Calculated properties

compound, space group, case, theory, result
Ca1 Mg1 Sn1, Pnma, Sn-119 Moessbauer spectrometry, r2SCAN meta-GGA, isomer shift against CaSnO3 or SnO2 (Sn) 1.77 mm/s; quadrupole splitting (Sn) -0.64 mm/s; field gradient Vzz (Sn) 7.63 ×10²¹ V/m²; field gradient's asymmetry (Sn) 0.23
KSn2VBr8, P-1, 119Sn Mössbauer spectrum, r2SCAN+rVV10, isomer shift against CaSnO3 or SnO2 (Sn) 3.89 mm/s; quadrupole splitting (Sn) 0.60 mm/s; field gradient Vzz (Sn) -7.13 ×10²¹ V/m²; field gradient's asymmetry (Sn) 0.23
In2 Pd1 Sn2, I41/amd, Sn-119 Moessbauer spectrometry, r2SCAN meta-GGA, isomer shift against CaSnO3 or SnO2 (Sn) 2.54 mm/s; quadrupole splitting (Sn) -0.61 mm/s; field gradient Vzz (Sn) 7.37 ×10²¹ V/m²; field gradient's asymmetry (Sn) 0.16
Rb2ZnSnBr6, R-3, 119Sn Mössbauer spectrum, r2SCAN+rVV10, isomer shift against CaSnO3 or SnO2 (Sn) 4.13 mm/s; quadrupole splitting (Sn) -0.09 mm/s; field gradient Vzz (Sn) 1.05 ×10²¹ V/m²; field gradient's asymmetry (Sn) 0.00
Fe1 Ga3 Sc3 Sn2, P-62m, Sn-119 Moessbauer spectrometry, r2SCAN meta-GGA, isomer shift against CaSnO3 or SnO2 (Sn) 1.80 mm/s; quadrupole splitting (Sn) 0.94 mm/s; field gradient Vzz (Sn) -11.4 ×10²¹ V/m²; field gradient's asymmetry (Sn) 0.00
Pd6 Sn1 Ti1, P4/mmm, Sn-119 Moessbauer spectrometry, r2SCAN meta-GGA, isomer shift against CaSnO3 or SnO2 (Sn) 1.70 mm/s; quadrupole splitting (Sn) -0.10 mm/s; field gradient Vzz (Sn) 1.26 ×10²¹ V/m²; field gradient's asymmetry (Sn) 0.00
Al1 Ca2 Sn1, P21/m, Sn-119 Moessbauer spectrometry, r2SCAN meta-GGA, isomer shift against CaSnO3 or SnO2 (Sn) 1.85 mm/s; quadrupole splitting (Sn) 0.18 mm/s; field gradient Vzz (Sn) -2.15 ×10²¹ V/m²; field gradient's asymmetry (Sn) 0.14
Ni1 Sn1, P63/mmc, Sn-119 Moessbauer spectrometry, r2SCAN meta-GGA, isomer shift against CaSnO3 or SnO2 (Sn) 1.85 mm/s; quadrupole splitting (Sn) -0.75 mm/s; field gradient Vzz (Sn) 9.07 ×10²¹ V/m²; field gradient's asymmetry (Sn) 0.00
Ir1 Nb6 Sn1, Pm-3, Sn-119 Moessbauer spectrometry, r2SCAN meta-GGA, isomer shift against CaSnO3 or SnO2 (Sn) 1.44 mm/s; quadrupole splitting (Sn) 0.00 mm/s
Ag2SnGeS4, Ama2, 119Sn Mössbauer spectrum, r2SCAN meta-GGA, isomer shift against CaSnO3 or SnO2 (Sn) 3.72 mm/s; quadrupole splitting (Sn) -0.49 mm/s; field gradient Vzz (Sn) 5.65 ×10²¹ V/m²; field gradient's asymmetry (Sn) 0.57
Ag2 Sn1 Te2, C2/c, Sn-119 Moessbauer spectrometry, r2SCAN+rVV10, isomer shift against CaSnO3 or SnO2 (Sn) 3.59 mm/s; quadrupole splitting (Sn) 0.62 mm/s; field gradient Vzz (Sn) -6.90 ×10²¹ V/m²; field gradient's asymmetry (Sn) 0.70
Rb2 S2 Se1 Sn2, C2/m, Sn-119 Moessbauer spectrometry, r2SCAN+rVV10, isomer shift against CaSnO3 or SnO2 (Sn) 2.97 mm/s; quadrupole splitting (Sn) 0.66 mm/s; field gradient Vzz (Sn) -7.71 ×10²¹ V/m²; field gradient's asymmetry (Sn) 0.43